Task: estimate the MS0 result for In3NAs2 (P3m1).
Answer: conventional cell volume 143.9 Å³ and number of formula units Z 1

Q: What does DFT (r2SCAN) give for CoIr (No. 187)?
A: The unit-cell volume (Z = 1) is 25.78 Å³.

Q: What does DFT (PBEsol) give for Ga$_{3}$BP$_{3}$Sb (No. 156)?
A: The volume of the conventional unit cell is 157.0 Å³, the number of formula units Z is 1 and the volume per atom is 19.63 Å³.

Task: estimate the r2SCAN-L result for Nb2Si (P-62m).
Answer: unit cell volume 148.4 Å³, number of atoms in the cell 9 and volume per atom 16.48 Å³

Task: estimate the PET-OMat-S (machine-learned potential) result for HfVGa (No. 129).
Answer: unit cell volume (Z = 2) 101.8 Å³

Q: What does PBE+D3(BJ) give for TeSeO$_{6}$ (No. 5)?
A: The volume of the unit cell is 209.6 Å³ and the number of formula units Z is 2.

Task: estimate the rev-vdW-DF2 result for Ag$_{2}$BrCl$_{3}$ (No. 6).
Answer: cell volume V (6 atoms) 149.2 Å³

Q: What does DFT (r2SCAN) give for Hg$_{4}$ZnSe$_{5}$ (No. 160)?
A: The cell volume (hexagonal axes) is 843.6 Å³, the number of atoms in the cell is 30 and the volume per atom is 28.12 Å³.

Q: What does PET-OMat-S (machine-learned potential) give for Al3AsSb2 (P3m1)?
A: The conventional cell volume (6 atoms) is 167.6 Å³.

Q: What does hybrid DFT (HSE06) give for LaYNi4In2 (P-6m2)?
A: The volume of the unit cell is 150.3 Å³ and the number of formula units Z is 1.

Q: What does GFN1-xTB (tight binding) give for Ga$_{4}$AsP$_{3}$ (No. 215)?
A: The unit cell volume is 182.6 Å³, the number of formula units Z is 1 and the volume per atom is 22.82 Å³.

Task: estimate the r2SCAN+rVV10 result for MgCN$_{2}$ (No. 166).
Answer: cell volume (hexagonal axes) 128.3 Å³ and number of atoms in the cell 12

Q: What does r2SCANh give for Ra$_{2}$SiS$_{4}$ (No. 62)?
A: The volume of the unit cell (Z = 4) is 812.8 Å³.

Task: estimate the SevenNet-0 (machine-learned potential) result for TiAlO3 (Pnma).
Answer: cell volume (20 atoms) 185.0 Å³

Task: estimate the DFT (r2SCAN) result for K2Zn2As2Br (I4/mmm).
Answer: unit-cell volume 356.0 Å³ and number of atoms in the cell 14

Task: estimate the DFT (PBEsol) result for HfV2WN2 (P4mm).
Answer: cell volume (6 atoms) 68.95 Å³ and volume per atom 11.49 Å³

Q: What does DFT (PBE) give for KSbO$_{2}$ (No. 166)?
A: The unit cell volume (hexagonal axes, 12 atoms) is 204.7 Å³.

Q: What does DFT (r2SCAN) give for TmVO4 (I41/a)?
A: The unit cell volume (24 atoms) is 271.7 Å³.

Q: What does SevenNet-0+D3(BJ) (machine-learned potential) give for SnZnO2 (P4mm) (remark: doubtful: it relaxed to a cell whose proportions differ from the given one's by over 8%)?
A: The unit-cell volume is 60.58 Å³ and the number of atoms in the cell is 4.

Task: estimate the GFN1-xTB (tight binding) result for PbSi4C3Ge2 (R3m).
Answer: volume of the conventional unit cell (hexagonal axes, 30 atoms) 483.2 Å³ and volume per atom 16.11 Å³

Q: What does DFT (r2SCAN) give for Cd$_{3}$HgS$_{4}$ (No. 160)?
A: The unit cell volume (hexagonal axes) is 613.1 Å³ and the number of formula units Z is 3.

Q: What does DFT (PBEsol) give for Pb$_{2}$HgS$_{2}$Cl$_{2}$ (No. 12)?
A: The unit cell volume (14 atoms) is 398.8 Å³ and the volume per atom is 28.49 Å³.

Task: estimate the DFT (PBEsol) result for GaAlSb$_{2}$ (No. 156).
Answer: cell volume V (4 atoms) 115.0 Å³

Q: What does DFT-LDA give for BaAuInGe2 (I4mm)?
A: The unit-cell volume (Z = 2) is 232.5 Å³.